Simulation summary

[DFT (PBE)] YGe2 (space group P6/mmm): net magnetic moment per formula unit = 0.00 μB
[r²SCAN+rVV10] Al2Te3 (space group P61): total magnetic moment = 0.00 μB per formula unit
[r2SCAN meta-GGA] AlMnS2ScSe2 (space group P1) (remark: another spin order may be lower): total magnetic moment = 5.00 μB per formula unit
[r²SCAN+rVV10] C2TiW (space group R-3m): net magnetic moment = 0.00 μB per formula unit
[DFT (PBEsol)] Ba2GeMoO6 (space group P4/mmm): magnetic moment per formula unit = 0.00 μB
[r²SCAN+rVV10] HgZn3Se4 (space group P-43m): net moment per formula unit = 0.00 μB
[r2SCAN meta-GGA] CrPt4V (space group Pmmm) (remark: doubtful; another spin order may be lower): net moment = 1.35 μB per formula unit
[r2SCAN meta-GGA] O5PV2 (space group P-1): net magnetic moment = 0.7 μB/formula unit
[r2SCAN meta-GGA] CdHf3 (space group Pm-3n): magnetic moment per formula unit = 0.00 μB
[r2SCAN meta-GGA] B6Ba7O18Sn (space group R-3): magnetic moment = 0.00 μB/formula unit
[r²SCAN+rVV10] BaBiS2Te (space group P21): net magnetic moment per formula unit = 0.00 μB
[r2SCAN meta-GGA] Li2NaNbO12Si4 (space group P21): net moment per formula unit = 0.00 μB
[r2SCAN meta-GGA] Ca5P4V (space group P3m1): net moment = 0.00 μB/formula unit
[HSE06 hybrid DFT] SrMnSnSb (space group Cmcm) (remark: another spin order may be lower): magnetic moment = 4.49 μB/formula unit
[rVV10] Hf2Mn3Nb (space group P4/mmm) (remark: another spin order may be lower): magnetic moment per formula unit = 1.25 μB
[r2SCAN meta-GGA] Bi2CuIrO8 (space group Cmmm): total spin moment per formula unit = 2.13 μB